Simulation summary

Q: What does r2SCAN give for ThY3P4 in Cmmm?
A: The Fermi-level density of states is 0.21 per eV per atom.

Task: estimate the r²SCAN, for the best-conducting or the mean polarisation result for Ba2Ti2Fe2As4O in I4/mmm (remark: above a zero of ε1 at 0.69 eV that is too damped to count).
Answer: lowest plasmon energy (best-conducting or mean polarization) 13.01 eV

Task: estimate the r2SCAN result for PtGe3 in Cmce.
Answer: magnetization M 0.00 μ_B/atom

Q: What does r2SCAN give for ScPd on β-Ga2O3(001)?
A: The specific interfacial energy is -2.93 J/m^2.

Q: What does r²SCAN with HSE06 band edges give for Li on Ca's site in CaGe2O5 in P-1 (in the growth that favours it most) (remark: further charges may be stable)?
A: The defect formation energy of the +1 charge state for EF at the valence band edge is 2.40 eV, the defect formation energy of the 0 charge state for EF at the valence band edge is 1.60 eV and the defect formation energy of the -1 charge state for EF at the valence band edge is 3.01 eV.

Q: What does MACE-MPA-0 (machine-learned potential) give for MnFe7 in Fm-3m?
A: The E_form is 0.08 eV atom⁻¹.

Task: estimate the r²SCAN+rVV10 with HSE06 band edges result for P-4m2 Ga2AsP(001) [zincblende (100)] on F-43m BN(100).
Answer: valence-band offset (Ga2AsP minus BN) 0.994 eV and conduction-band offset (Ga2AsP minus BN) -3.04 eV

Q: What does r2SCAN give for CdPd4Sc3 in R-3m?
A: The real part of the dielectric constant at a wavelength of 633 nm is -3.6 and the dielectric loss factor ε″ at 633 nm wavelength is 6.0.

Task: estimate the r2SCAN result for Hf2CN4 in P-3m1.
Answer: average linear thermal expansion coefficient at 300 K 7.1 10⁻⁶/K, mean coefficient of linear thermal expansion from 300 to 1000 K 8.1 10⁻⁶/K, fully quasi-harmonic thermal expansion coefficient at 300 K 7.4 10⁻⁶/K, average Gruneisen parameter at 300 K 1.63, thermal pressure coefficient at 300 K 3.7 MPa/K and zero-point volume expansion 0.61 % of volume

Task: estimate the r2SCAN result for NiRuAl2 in P4/mmm.
Answer: Vzz at the Ni nucleus -3.34 ×10²¹ V/m², Ni quadrupolar asymmetry parameter ηQ 0.00, magnitude of e²qQ/h at the Ni site 13.1 MHz, highest NQR transition frequency for Ni 6.53 MHz, Vzz at the Ru nucleus 3.25 ×10²¹ V/m² and Ru quadrupolar asymmetry parameter ηQ 0.00

Task: estimate the PET-OMat-S (machine-learned potential) result for YCrRh6 in P4/mmm.
Answer: VRH shear modulus G 94.13 GPa, Young's modulus (Voigt–Reuss–Hill average) 240.1 GPa, stiffness matrix element C11 276.1 GPa, stiffness matrix element C12 140.3 GPa, stiffness matrix element C13 126.4 GPa and stiffness matrix element C33 264.2 GPa

Q: What does r²SCAN+rVV10 give for IrO2(110) with a Ga(010) overlayer?
A: The interfacial separation is 1.28 angstrom.